Simulation summary

## Li2MgNi3O8 (P63mc)
DFT-r2SCAN results
unit-cell volume: 257.0 Å³
number of formula units Z: 2
volume per atom: 9.180 Å³

## ThNiCuSi2 (I-4m2)
DFT-PBEsol results
unit-cell volume (Z = 2): 157.9 Å³

## Ga23Si2As12P11 (P3m1)
DFT-HSE06 results
unit-cell volume (48 atoms): 1040 Å³

## In2Se (I4/mmm)
PBE+D3(BJ) results
unit-cell volume (6 atoms): 189.8 Å³

## TiTa2Nb3C3 (R3)
HSE12 results
unit-cell volume (hexagonal axes): 368.1 Å³
number of atoms in the cell: 27
volume per atom: 13.63 Å³

## Ag2CuPS4 (Fmm2)
DFT-r2SCAN results
unit-cell volume (32 atoms): 637.7 Å³

## SbAsSeS2 (Pnma)
r2SCAN+D4 results
unit-cell volume (20 atoms): 503.8 Å³

## SiC (P63/mmc)
DFT-r2SCAN results
unit-cell volume: 33.22 Å³
number of atoms in the cell: 4
volume per atom: 8.305 Å³

## Ti2N2S (P-3m1)
DFT-PBEsol results
unit-cell volume: 59.25 Å³
number of atoms in the cell: 5

## BaOCl (C2/m)
DFT-PBEsol results
unit-cell volume: 442.3 Å³
number of atoms in the cell: 12

## Ga8P7Sb (I-42m)
DFT-PBEsol results
unit-cell volume: 672.4 Å³
number of atoms in the cell: 32

## LaNi9Si2 (I41/amd)
DFT-PBE results
unit-cell volume (Z = 4): 602.9 Å³

## 3R-WS2 (R3m)
PBE+D3(BJ) results
unit-cell volume (hexagonal axes, Z = 3): 156.5 Å³
volume per atom: 17.39 Å³

## Al5GaP6 (P31m)
MACE-MPA-0 (machine-learned potential) results
unit-cell volume: 250.2 Å³
number of formula units Z: 1

## Cd15ZnO16 (Im-3m)
DFT-HSE06 results
unit-cell volume: 821.1 Å³
number of formula units Z: 2

## LaAl4Si3 (P-3)
DFT-r2SCAN results
unit-cell volume: 1039 Å³
number of formula units Z: 6
volume per atom: 21.65 Å³